Within r2SCAN, orthorhombic Co1 Ir2 Si1 in Cmcm, no. 63 is found to have a saturation magnetisation μ_0M_s of 0.52 T and a Fermi-level spin polarization of -5 %.
rhombohedral Co10 Ge5 Mn4 V1 in R-3m, no. 166 was studied in r2SCAN, where its saturation magnetisation μ_0M_s equals 1.16 T and its Fermi-level spin polarization equals 95 %.
Within r2SCAN, trigonal Co1 La2 Sr1 in P-3m1, no. 164 is found to have a saturation magnetisation μ_0M_s of 0.032 T and a Fermi-level spin polarization of 26 %.
Within r2SCAN+U+rVV10, cubic Br12 Cr3 Cs4 Na1 in Im-3m, no. 229 is found to have a saturation magnetisation μ_0M_s of 0.21 T and a Fermi-level spin polarization of 100 %.
Within r2SCAN, Fe3AuAl4 in P4/mmm is found to have a saturation magnetisation μ_0M_s of 0.21 T and a Fermi-level spin polarization of -57 %.
Within r2SCAN+U, trigonal Ba1 Np1 O6 V1 in P312, no. 149 is found to have a saturation magnetisation μ_0M_s of 0.16 T.
trigonal F9 K3 Li1 Zn2 in P-3m1, no. 164 was studied in r2SCAN, where its saturation magnetisation μ_0M_s equals 0.061 T and its Fermi-level spin polarization equals -100 %.
tetragonal Co1 Cr1 O4 in I41md, no. 109 was studied in r2SCAN+U, where its saturation magnetisation μ_0M_s equals 0.22 T and its Fermi-level spin polarization equals 100 %.
Within r2SCAN, monoclinic Mg1 Sc4 Y5 in P2/m, no. 10 is found to have a saturation magnetisation μ_0M_s of 0.21 T and a Fermi-level spin polarization of -5 %.
Within r2SCAN, orthorhombic B1 Rh1 Ta1 in Cmcm, no. 63 is found to have a saturation magnetisation μ_0M_s of 0.039 T and a Fermi-level spin polarization of -16 %.
orthorhombic Al4 Mn1 Sr1 in Pmma, no. 51 was studied in r2SCAN, where its saturation magnetisation μ_0M_s equals 0.25 T and its Fermi-level spin polarization equals -61 %.
orthorhombic S3 Sb1 V1 in Pnma, no. 62 was studied in r2SCAN+rVV10, where its saturation magnetisation μ_0M_s equals 0.23 T.